First-principles data

When CsW2(NO2)F14 (No. 2) is calculated with r²SCAN+rVV10, the Young's modulus is 21 GPa.
When C₅₇H₂₈Si₁₅ glass (2.351 g/cc) is calculated with r²SCAN+rVV10 (remark: a learned potential made the glass), the Young's modulus is 192.989 GPa, the mean bond length is 1.690 Å, the ΔE_form is 0.290 eV atom⁻¹ and the hydrostatic pressure P is 7.266 GPa.
We ran r²SCAN+rVV10 on amorphous silicon-carbon (59 at.% Si and 41 at.% C, 2.500 g/cm3) (remark: a learned potential made the glass) and found that its Young's modulus is 195 GPa, its mean bond length is 2.011 Å, its ΔE_form is 0.260 eV atom⁻¹ and its hydrostatic pressure P is -8.5 GPa.
We ran r2SCAN on MnAl2 (No. 139) and found that its Young's modulus is 147 GPa.
When C₆₉H₉Si₂₂ glass (2.725 g/cc) is calculated with r²SCAN+rVV10 (remark: a learned potential made the glass), the Young's modulus is 290.615 GPa, the average number of nearest neighbors per atom is 3.630, the mean bond length is 1.717 Å, the ΔE_form is 0.458 eV atom⁻¹ and the hydrostatic pressure P is 7.303 GPa.
We ran r²SCAN+rVV10 on amorphous silicon-carbon (62 at.% Si and 38 at.% C, 2.430 g/cm3) (remark: a learned potential made the glass) and found that its Young's modulus is 170.561 GPa, its mean bond length is 2.034 Å, its ΔE_form is 0.266 eV atom⁻¹ and its hydrostatic pressure P is -6.855 GPa.
We ran r2SCAN on Sr4Mg8In3Ga3Al2N16 (No. 6) and found that its Young's modulus is 164 GPa.
We ran r²SCAN+rVV10 on amorphous SiBH (atomic ratio Si:B:H = 73:11:16, 2.262 g/cm3) (remark: a learned potential made the glass) and found that its Young's modulus is 107.903 GPa, its average number of nearest neighbors per atom is 4.102, its mean bond length is 2.276 Å, its ΔE_form is 0.258 eV atom⁻¹ and its hydrostatic pressure P is 1.148 GPa.
We ran r²SCAN+rVV10 on amorphous silicon-carbon (88 at.% Si and 12 at.% C, 2.352 g/cm3) (remark: a learned potential made the glass) and found that its Young's modulus is 129.704 GPa, its mean bond length is 2.270 Å, its ΔE_form is 0.270 eV atom⁻¹ and its hydrostatic pressure P is -2.412 GPa.
We ran r²SCAN+rVV10 on amorphous silicon-carbon (42 at.% Si and 58 at.% C, 2.582 g/cm3) (remark: a learned potential made the glass) and found that its Young's modulus is 246.423 GPa, its mean bond length is 1.873 Å, its ΔE_form is 0.366 eV atom⁻¹ and its hydrostatic pressure P is -8.412 GPa.
We ran r²SCAN+rVV10 on amorphous CH (atomic ratio C:H = 68:32, 1.969 g/cm3) (remark: a learned potential made the glass) and found that its Young's modulus is 152.599 GPa, its average number of nearest neighbors per atom is 3.251, its mean bond length is 1.440 Å, its ΔE_form is 0.223 eV atom⁻¹ and its hydrostatic pressure P is 6.040 GPa.